Simulation summary

Compound	Space group	Theory	Result
tetragonal InGaS2	I4/mcm, No. 140	HSE06	volume of the unit cell 371.2 Å³; number of formula units Z 4; volume per atom 23.20 Å³
monoclinic Y4BiTe3	P2/c, No. 13	r2SCAN	volume of the unit cell (Z = 2) 477.9 Å³
ZnAl	R-3m	PBE	volume of the unit cell (hexagonal axes, 6 atoms) 95.32 Å³
triclinic Mn3Cl5F	P-1, No. 2	r²SCAN+U+rVV10	volume of the unit cell 366.8 Å³; number of formula units Z 2
trigonal Cu2Al3	P-3m1, No. 164	EAM (force field)	volume of the unit cell (5 atoms) 79.78 Å³
monoclinic MgCd2Ge3As6	C2, No. 5	HSE12s	volume of the unit cell (Z = 2) 600.8 Å³
cubic Rb	Fm-3m, No. 225	rev-vdW-DF2	volume of the unit cell (4 atoms) 343.5 Å³
güggenite (MgCu2O3)	-	PET-OMat-S (machine-learned potential)	volume of the unit cell (12 atoms) 125.0 Å³
alpha-Sn	Fd-3m, No. 227	LDA	volume of the unit cell (8 atoms) 263.7 Å³; volume per atom 32.97 Å³
cubic HfOS	P213, No. 198	LDA	volume of the unit cell (12 atoms) 174.3 Å³
tetragonal PdNiSi4	P4/mmm, No. 123	r2SCAN	volume of the unit cell (Z = 1) 86.75 Å³
Pt3Cu2In3	Cmcm	r2SCAN	volume of the unit cell 533.8 Å³; number of atoms in the cell 32
hcp Hf	-	PET-OMat-S (machine-learned potential)	volume of the unit cell 44.82 Å³; number of atoms in the cell 2
trigonal Ag2Cu7	P-31m, No. 162	HSE06	volume of the unit cell 120.7 Å³; number of formula units Z 1; volume per atom 13.41 Å³
rhombohedral ZrSn3Se8	R-3m, No. 166	r²SCAN+D3(BJ)	volume of the unit cell (hexagonal axes) 958.3 Å³; number of atoms in the cell 36
CoPtNi2	Cmmm	EAM (force field)	volume of the unit cell (Z = 2) 92.76 Å³